Computed values

compound & symmetry & theory & result \\
\hline
K3NaAg2SbBi & P1 & HSE06 & cell volume V (16 atoms) 539.9 Å³ \\
CsSCN & Pnma & revPBE+D3 & cell volume V 443.2 Å³; number of atoms in the cell 16 \\
SnPdAg$_2$ & Pmn2$_1$ & PET-OMat-S (machine-learned potential) & cell volume V 145.5 Å³; number of atoms in the cell 8 \\
PtRu & P-6m2 & optB88-vdW & cell volume V 29.79 Å³; number of atoms in the cell 2 \\
YZr3N4 & Cmmm & r²SCAN & cell volume V 201.3 Å³; number of atoms in the cell 16 \\
Al3Bi2SbO6 & C2/m & HISS & cell volume V (Z = 2) 315.2 Å³ \\
Al$_4$Ca$_3$SrGe$_4$ & P-6m2 & r²SCAN & cell volume V 280.8 Å³; number of formula units Z 1 \\
MnNaH$_3$ & Pm-3m & r²SCAN & cell volume V (Z = 1) 48.70 Å³ \\
Sr2MgMoN4 & P3121 & PBEsol & cell volume V (Z = 3) 393.4 Å³ \\
CaSn2O5 & C2/c & MS1 & cell volume V 459.7 Å³; number of atoms in the cell 32 \\
KMo2O5 & C2/m & r²SCAN & cell volume V 407.0 Å³; number of formula units Z 4 \\
Ni (nickel) & Fm-3m & PBE & cell volume V 43.56 Å³; number of atoms in the cell 4 \\
B1 silicon carbide & - & PBE & cell volume V (8 atoms) 66.77 Å³ \\
TiSi$_3$O$_8$ & Pmmm & r²SCAN & cell volume V (Z = 1) 101.9 Å³ \\
Sc3Ni4Al2 & C2/m & r²SCAN & cell volume V (Z = 2) 279.4 Å³ \\
PbBiO2I & Pnma & r2SCAN+rVV10 & cell volume V (Z = 4) 445.4 Å³; volume per atom 22.27 Å³ \\
AgBa$_2$O$_2$F & R-3m & r²SCAN & cell volume V (hexagonal axes, Z = 3) 406.3 Å³ \\
Be$_7$HgTe$_8$ & Pm & SevenNet-0 (machine-learned potential) & cell volume V 386.5 Å³; number of atoms in the cell 16 \\
ZrHfGe$_2$O$_8$ & Pmmm & PET-OMat-S (machine-learned potential) & cell volume V 138.2 Å³; number of atoms in the cell 12 \\
Fe$_4$ScP$_2$ & P4$_2$/mnm & PBEsol & cell volume V 162.5 Å³; number of formula units Z 2 \\
K$_3$O & P6$_3$/mcm & r2SCAN+rVV10 & cell volume V (8 atoms) 366.8 Å³ \\
In$_5$P$_3$As$_2$ & R3m & PET-MAD-S 1.6+D3(BJ) (machine-learned potential) & cell volume V (hexagonal axes, 30 atoms) 791.6 Å³; volume per atom 26.39 Å³ \\
Bi4HgW3O16 & Cc & r²SCAN & cell volume V 1352 Å³; number of atoms in the cell 96 \\
Sc2InN3 & I4/mmm & PBE & cell volume V (Z = 2) 144.9 Å³ \\
Zn3AgCu2 & P4/mmm & SG4 & cell volume V 80.00 Å³; number of atoms in the cell 6; volume per atom 13.33 Å³ \\
Co3RhBi4 & P-3m1 & r2SCAN+rVV10 & cell volume V 160.4 Å³; number of atoms in the cell 8 \\
Mo$_4$Nb$_3$Ta & Pmm2 & PBEsol & cell volume V 133.3 Å³; number of atoms in the cell 8; volume per atom 16.66 Å³ \\
Fe$_2$BaPAs & I4mm & PET-OMat-S (machine-learned potential) & cell volume V 191.8 Å³; number of atoms in the cell 10 \\
Al$_4$RhCaSi$_2$ & P4/mmm & LDA & cell volume V 137.2 Å³; number of atoms in the cell 8 \\
Mo2SiGe3 & Amm2 & PET-OMat-S (machine-learned potential) & cell volume V 178.8 Å³; number of formula units Z 2 \\
Sn$_3$Mg$_3$S$_4$Se$_2$ & P3m1 & PBEsol & cell volume V 257.0 Å³; number of formula units Z 1 \\
CI$_3$F$_3$Sn & C2/m & rVV10 & cell volume V 960.1 Å³; number of atoms in the cell 32 \\